Computed values

TaTlCsSI5 (Imm2, orthorhombic) / DFT (PBEsol) (remark: doubtful: the cell and its end members may not have kept one structure) / mixing energy relative to Cs2TaSI5 and Tl2TaSI5 in the I4mm structure: 2.306 meV per atom